DFT results

Formula & Symmetry & Theory & Result \\
\hline
Ta5Zr2 & I4/mmm, no. 139 & DFT (r2SCAN) & cell volume V (Z = 2) 273.3 Å³ \\
Ti2TaBa3O9 & P-3m1, no. 164 & DFT-PBEsol & unit-cell volume 193.3 Å³; number of atoms in the cell 15 \\
Al4SeS3 & P3m1, no. 156 & PET-OMAD-S+D3(BJ) (machine-learned potential) & unit cell volume (8 atoms) 169.6 Å³ \\
WBa3N4 & Pbca, no. 61 & r2SCAN+rVV10 & volume of the conventional unit cell 1358 Å³; number of formula units Z 8 \\
AlRuVTa & F-43m, no. 216 & PET-OMat-S (machine-learned potential) & volume of the conventional unit cell 243.4 Å³; number of formula units Z 4 \\
OsBa2TlO6 & C2/m, no. 12 & DFT (r2SCAN) & cell volume (Z = 2) 335.4 Å³ \\
V2PtZnO8 & C2/m, no. 12 & DFT (r2SCAN) & unit-cell volume 293.0 Å³; number of formula units Z 2 \\
ZrSb2 & I4/mcm, no. 140 & DFT (r2SCAN) & unit-cell volume 293.2 Å³; number of atoms in the cell 12 \\
CuPt2Nb & P4/mmm, no. 123 & hybrid DFT (HSE06) & volume of the conventional unit cell (4 atoms) 59.68 Å³ \\
FeCoNi & Imm2 & DFT-PBEsol & unit cell volume 64.08 Å³; number of atoms in the cell 6 \\
BiCaNa & P-62m, no. 189 & r2SCAN+rVV10 & unit-cell volume (Z = 3) 269.7 Å³ \\
C8H26In2N4 & P-1, no. 2 & r2SCAN+rVV10 & volume of the conventional unit cell 353.0 Å³; number of formula units Z 1; volume per atom 8.826 Å³ \\
δ-SnAu & - & PET-OMAD-S (machine-learned potential) & unit cell volume (4 atoms) 89.96 Å³ \\
FePd2Ni & P4/mmm, no. 123 & EAM (force field) & cell volume 53.05 Å³; number of atoms in the cell 4 \\
HgBa & Pm-3m, no. 221 & DFT (r2SCAN) & conventional cell volume 72.24 Å³; number of atoms in the cell 2; volume per atom 36.12 Å³ \\
Zn2SSe & Pmn21, no. 31 & DFT-PBEsol & unit-cell volume (8 atoms) 165.9 Å³ \\
Zr6H7 & R3m, no. 160 & DFT (LDA) & unit cell volume (hexagonal axes, Z = 3) 463.3 Å³ \\
InMnNi2 & Fm-3m, no. 225 & DFT (r2SCAN) & unit cell volume (Z = 4) 218.9 Å³ \\
InBa11Sb2As7 & Iba2, no. 45 & r2SCAN+rVV10 & volume of the unit cell 2921 Å³; number of formula units Z 4; volume per atom 34.77 Å³ \\
Ac2NOCl & I-4m2, no. 119 & SevenNet-0 (machine-learned potential) & volume of the conventional unit cell (Z = 2) 237.0 Å³ \\
Ni3Na2O7 & P-1, no. 2 & r2SCAN+U & unit cell volume 257.3 Å³; number of atoms in the cell 24 \\
BaSiTe3 & P-1, no. 2 & MACE-MPA-0 (machine-learned potential) & cell volume 374.6 Å³; number of formula units Z 2 \\
SnRu4B2 & I4/mcm, no. 140 & DFT (r2SCAN) & unit-cell volume (28 atoms) 382.5 Å³ \\
RuNiNaO4 & Pmc21, no. 26 & r2SCAN+U & volume of the conventional unit cell (Z = 4) 290.4 Å³ \\